Computed values

- tetragonal K₂SrTa₂O₇ in I4/mmm, no. 139, neutral V_O center (site 3 of 3), 24-atom cell: DFT-r2SCAN mean outward shift of the defect site's first shell of neighbours -0.013 Å, largest shift of a host atom 0.168 Å
- RbK2TlBr6 in R3: r2SCAN+rVV10 distance to the next valence band 0.00 eV
- In7AlSb8 in Pmm2: r2SCAN-L (remark: doubtful) density of states within about 0.4 eV of the Fermi level 0.433 states/eV per atom
- cubic Ba₂TlTaO₆ in Fm-3m, no. 225, -1.6% uniaxial strain along [001]: DFT-PBEsol lowest optical phonon at the zone centre (negative if imaginary) -119.8 cm⁻¹
- tetragonal Y₃ZnAlIn in I4/mmm, no. 139: DFT-HSE06 longitudinal speed of sound in a polycrystal 4.702 km/s, transverse speed of sound in a polycrystal 2.768 km/s, elastic Debye temperature 315.3 K
- rhombohedral NiB₄ in R-3m, no. 166: DFT-PBEsol density of states within about 0.2 eV of the Fermi level 0.175 states/eV per atom
- HfCl2 in R3m: r2SCAN+rVV10 net magnetic moment 0.0 μB/atom
- orthorhombic LaYAg₄ in Cmmm, no. 65: DFT-r2SCAN colour CIELAB (L*) 80, colour CIELAB (a*) -4, colour CIELAB (b*) 5, colour CIELAB (C*) 6
- orthorhombic TiIr₂Al₃ in Pmc2₁, no. 26: DFT-r2SCAN field gradient Vzz (Ti) -2.87 ×10²¹ V/m², field gradient's asymmetry (Ti) 0.95, quadrupole coupling size (Ti) 17.1 MHz, highest NQR line (Ti) 3.32 MHz
- tetragonal K₄U₃MoO₁₂ in I4/mmm, no. 139: r2SCAN+U other spins edge below the valence band top 1.27 eV, other spins edge above the conduction band bottom 0.02 eV
- rhombohedral YIrH₆ in R-3m, no. 166: r2SCAN shifted to the HSE06 gap + spin-orbit coupling onset of direct absorption at 1 per μm 3.47 eV, calculated onset above band gap 0.87 eV, onset of direct absorption at 10 per μm 3.80 eV, direct absorption at 589 nm 0.00 per μm, efficiency of an ideal solar cell 0.5 μm thick by direct absorption 1.0 %
- orthorhombic CsHoCdTe₃ in Cmcm, no. 63, V_Cd center, in the growth that favours it most: r2SCAN+rVV10 with HSE06 band edges formation energy with Fermi level in mid gap 0.20 eV
- TaTeCl9 in P-1: r2SCAN+rVV10 gap slope with pressure -93.7 meV/GPa, calculated gap slope with log volume 1.23 eV, calculated least direct gap slope with log volume 0.99 eV, hydrostatic bulk modulus 13.1 GPa
- monoclinic Li₃TbY₂Se₆ in C2/m, no. 12: DFT-r2SCAN electron density of states mass 1.2 m_e, effective density of conduction states at 300 K 3.2e+19 per cm³, distance to the next conduction band 0.54 eV, hole mass 0.77 m_e, hole density of states mass 2.1 m_e, effective density of valence states at 300 K 7.5e+19 per cm³
- monoclinic IrP₂ (iridium diphosphide) in C2/c, no. 15: evGW0 from r2SCAN least direct gap by evGW0 1.72 eV
- tetragonal VIr₃Ga₂ in P4/mmm, no. 123: DFT-r2SCAN sizes of spin moments (with spin-orbit coupling, V) 0.83 μB
- monoclinic CsKAgI₃ in P2₁/m, no. 11: r2SCAN+rVV10 mean Bader charge (Cs) 0.82 e, mean Bader charge (K) 0.82 e, mean Bader charge (Ag) 0.31 e, mean Bader charge (I) -0.65 e
- D023 Pd₃In (101) surface, top layer a half layer of Pd, then Pd, Pd and In: DFT-r2SCAN outer atoms move out from slab middle (Pd) -0.26 Å
- rhombohedral SrY₂Al₉ in R-3m, no. 166: DFT-r2SCAN interband ε2 (0.5 eV) 122, interband ε2 (0.75 eV) 76, interband ε2 (1 eV) 53, interband ε2 (1.25 eV) 46, interband ε2 (1.5 eV) 40, interband ε2 (2 eV) 25
- orthorhombic Sr₂SnS₃F₂ in Pnma, no. 62: DFT-r2SCAN calculated least direct gap 2.51 eV
- film of largely disordered RuSc on a-Al₂O₃, with 4.5 interfacial O atoms per nm²: r2SCAN with HSE06 band edges (remark: a learned potential made the glass; doubtful) hole barrier 5.012 eV
- rhombohedral In₃GaSe₃S in R3m, no. 160, at 3 GPa: PET-OMat-S+D3(BJ) (machine-learned potential) lowest optical phonon at the zone centre (negative if imaginary) 18.92 cm⁻¹
- rhombohedral Sr₃WO₆ (tristrontium tungstate) in R-3, no. 148, (3-1-21) facet: r2SCAN+rVV10 surface energy 1.1 J/m2
- BaAu2SiS4 in I222, electrons: r2SCAN + spin-orbit coupling Seebeck coefficient at 300 K (doping 1e+18 per cm³) -358 μV/K, Seebeck coefficient at 300 K (doping 1e+19 per cm³) -172 μV/K, Seebeck coefficient at 300 K (doping 1e+20 per cm³) -50 μV/K